{"compound": "Zr₂BeGe₃Se", "space_group": "P4/nmm, No. 129", "method": "a learned potential, on a structure that the potential relaxed and DFT didn't", "volume after relaxation with a machine-learning interatomic potential instead of DFT [Å3/atom]": 16.92, "formation energy from a machine-learning potential on its own relaxed structure without DFT relaxation [eV atom⁻¹]": -0.784, "ΔE_MLIP vs. competing phases (MLIP-relaxed, not DFT-relaxed) [meV per atom]": 46}
{"compound": "Sr₂Pd₃Bi₄", "space_group": "I4/mmm, No. 139", "method": "a learned potential, on a structure that the potential relaxed and DFT didn't", "volume after relaxation with a machine-learning interatomic potential instead of DFT [Å3/atom]": 25.95, "formation energy from a machine-learning potential on its own relaxed structure without DFT relaxation [eV atom⁻¹]": -0.630, "ΔE_MLIP vs. competing phases (MLIP-relaxed, not DFT-relaxed) [meV per atom]": 24}